Simulation summary

r²SCAN gives amorphous Co0.87B0.13 alloy (remark: a learned potential made the glass; this method failed its lab check) a vibrational thermal conductivity at 300 K of 0.98 W/(m K).

r²SCAN gives amorphous Fe0.82B0.12Ga0.06 alloy (remark: a learned potential made the glass; this method failed its lab check) a vibrational thermal conductivity at 300 K of 0.93 W/(m K).

r²SCAN predicts that amorphous Co-Fe-B alloy (20 at.% Fe and 20 at.% B, balance Co) (remark: a learned potential made the glass; this method failed its lab check) has a vibrational thermal conductivity at 300 K of 0.96 W/(m K).

r²SCAN gives amorphous Fe62Si20Zr10B8 (remark: a learned potential made the glass; this method failed its lab check) a vibrational thermal conductivity at 300 K of 0.74 W/(m K).

r²SCAN predicts that amorphous Fe0.48Co0.22Si0.19P0.11 alloy (remark: a learned potential made the glass; this method failed its lab check) has a vibrational thermal conductivity at 300 K of 0.84 W/(m K).

r²SCAN gives amorphous Fe0.64Ni0.18B0.1P0.08 alloy (remark: a learned potential made the glass; this method failed its lab check) a vibrational thermal conductivity at 300 K of 0.90 W/(m K).

r²SCAN gives amorphous Ni0.83P0.11Zr0.06 alloy (remark: a learned potential made the glass; some cells are partly ordered; this method failed its lab check) a vibrational thermal conductivity at 300 K of 0.91 W/(m K).

r²SCAN gives amorphous Co0.83Zr0.1Ta0.07 alloy (remark: a learned potential made the glass; some cells are partly ordered; this method failed its lab check) a vibrational thermal conductivity at 300 K of 0.79 W/(m K).